Computed values

With r2SCAN, we obtain for Sr2MnWO6 (C2/c) a cell volume V (40 atoms) of 513.6 Å³.
With PET-OMat-S (machine-learned potential), we obtain for InCuSnS₃ (Ama2, #40) a unit cell volume of 508.0 Å³, a number of formula units Z of 4 and a volume per atom of 21.17 Å³.
With PET-OMat-S+D3(BJ) (machine-learned potential), we obtain for Hg₄SSeTe₂ (Pm, #6) a unit cell volume of 251.4 Å³ and a number of formula units Z of 1.
With r2SCAN, we obtain for Li₂GeTeO₆ (R3, #146) a conventional cell volume (hexagonal axes, 30 atoms) of 311.4 Å³.
With PBEsol, we obtain for Ti₃Au₄ (I4/mmm, #139) a cell volume of 230.2 Å³ and a number of atoms in the cell of 14.
Calculations on W₃MoSe₃Te₅ (Pm, #6) with r2SCAN+D3(BJ) yield a conventional cell volume (12 atoms) of 290.3 Å³.
Calculations on LaYV₂O₆ (Pmn2₁, #31) with PBEsol yield a volume of the conventional unit cell (20 atoms) of 227.8 Å³ and a volume per atom of 11.39 Å³.
Calculations on SnSSe (C2/m, #12) with LDA yield a unit cell volume (Z = 4) of 276.9 Å³ and a volume per atom of 23.07 Å³.
Calculations on Pb₃Si₂ (R3̄m, #166) with r2SCAN+SOC yield a volume of the unit cell (hexagonal axes) of 959.4 Å³, a number of formula units Z of 6 and a volume per atom of 31.98 Å³.
Calculations on SrNiAuGa (R3m, #160) with AM05 yield a volume of the unit cell (hexagonal axes, Z = 3) of 253.5 Å³ and a volume per atom of 21.13 Å³.
With MACE-MPA-0 (machine-learned potential), we obtain for IrPdGe (P63/mmc) a unit cell volume (6 atoms) of 87.95 Å³.
Calculations on HfNb₂Ta₆C₆ (Immm, #71) with r2SCAN yield a cell volume V (30 atoms) of 396.3 Å³.
With rev-vdW-DF2, we obtain for CsCuC2 (P4/mmm) a conventional cell volume (4 atoms) of 113.0 Å³.
With TPSS, we obtain for antifluorite sodium sulphide (Fm3̄m, #225) a conventional cell volume of 284.6 Å³ and a number of atoms in the cell of 12.
With r2SCAN+U, we obtain for Cs₂VF₄ (I4/mmm, #139) a unit-cell volume of 268.8 Å³ and a number of formula units Z of 2.
Calculations on ThMn₂AlGe (P4/nmm, #129) with r2SCAN yield a conventional cell volume (10 atoms) of 193.2 Å³.